Computed values

With DFT (r2SCAN), we obtain for ScHf2NbN4 in P2/m an elastic modulus c46 of 46.2 GPa.
Calculations on SrTm2O4 in Pnma with DFT (r2SCAN) yield an elastic modulus c11 of 201 GPa, an elastic modulus c12 of 75.8 GPa, an elastic modulus c13 of 72.7 GPa, an elastic modulus c22 of 304 GPa, an elastic modulus c23 of 93.5 GPa and an elastic modulus c33 of 251 GPa.
With r2SCAN+rVV10, we obtain for Cs3NbCl8 in P63mc an elastic modulus c11 of 24.3 GPa, an elastic modulus c12 of 14.4 GPa, an elastic modulus c13 of 7.7 GPa, an elastic modulus c33 of 22.8 GPa and an elastic modulus c44 of 4.9 GPa.
Calculations on SrC2O4·H2O in P-1 with DFT (r2SCAN) yield an elastic modulus c44 of 6.4 GPa, an elastic modulus c55 of 16.1 GPa, an elastic modulus c66 of 37.7 GPa, an elastic modulus c14 of 1.7 GPa, an elastic modulus c15 of 10.9 GPa and an elastic modulus c16 of 18.8 GPa.
Calculations on MoSi in Cmcm with DFT (r2SCAN) yield an elastic modulus c44 of 98.2 GPa, an elastic modulus c55 of 144 GPa and an elastic modulus c66 of 115 GPa.
Calculations on indium(III) oxide in C2/m with DFT (r2SCAN) (remark: elastically unstable) yield an elastic modulus c44 of 53.9 GPa, an elastic modulus c55 of 37.2 GPa, an elastic modulus c66 of -8.3 GPa, an elastic modulus c15 of 11.2 GPa, an elastic modulus c25 of -7.0 GPa and an elastic modulus c35 of -20.3 GPa.
Calculations on Fe3Rh5 in Cmmm with DFT (r2SCAN) yield an elastic modulus c44 of 101 GPa, an elastic modulus c55 of 131 GPa and an elastic modulus c66 of 137 GPa.
With DFT (r2SCAN), we obtain for MnFe6Ge6 in P6/mmm an elastic modulus c11 of 250 GPa, an elastic modulus c12 of 82.7 GPa, an elastic modulus c13 of 46.7 GPa, an elastic modulus c33 of 274 GPa and an elastic modulus c44 of 49.5 GPa.